Simulation summary

AlB2-type magnesium diboride by r²SCAN -> cell volume 28.53 Å³, number of formula units Z 1, volume per atom 9.510 Å³
Na2AgAuSe2 (P-6m2) by GGA-PBEsol -> cell volume 134.2 Å³, number of atoms in the cell 6
SrCaIr2Fe2Ge4 (C222, No. 21) by HSE06 -> cell volume 367.2 Å³, number of formula units Z 2
Na2Pb2TeSe2 (R-3m, No. 166) by r2SCAN+rVV10 -> cell volume (hexagonal axes) 608.8 Å³, number of atoms in the cell 21, volume per atom 28.99 Å³
Th7Co4Si9 (P-6) by r²SCAN -> cell volume 398.6 Å³, number of formula units Z 1, volume per atom 19.93 Å³
Rb3HCl2 (P-3m1, No. 164) by r²SCAN -> cell volume (Z = 1) 200.4 Å³
CoSnO3 (R3c) by r2SCAN+U -> cell volume (hexagonal axes) 338.4 Å³, number of atoms in the cell 30, volume per atom 11.28 Å³
yttrium oxide (Pbcn, No. 60) by GGA-PBEsol -> cell volume (20 atoms) 276.7 Å³
WMo3Se8 (P-6m2, No. 187) by GFN1-xTB (tight binding) -> cell volume 236.9 Å³, number of formula units Z 1
Mg3ZnS4 (P3m1, No. 156) by HSE06 -> cell volume 176.1 Å³, number of formula units Z 1
IrAlO4 (Cmmm, No. 65) by r²SCAN -> cell volume 118.7 Å³, number of formula units Z 2
potassium telluride (Fm-3m, No. 225) by r2SCAN+D3(BJ) -> cell volume (12 atoms) 533.6 Å³, volume per atom 44.47 Å³
Mg16GaAl12 (Cm) by r²SCAN -> cell volume (58 atoms) 1133 Å³, volume per atom 19.53 Å³
PrHI2 (P63/mmc, No. 194) by rVV10 -> cell volume (Z = 2) 229.5 Å³
Rh (Fm-3m) by GGA-PBEsol -> cell volume 54.15 Å³, number of atoms in the cell 4
CdInGaO4 (R3m) by SevenNet-l3i5 (machine-learned potential) -> cell volume (hexagonal axes, 21 atoms) 279.8 Å³, volume per atom 13.32 Å³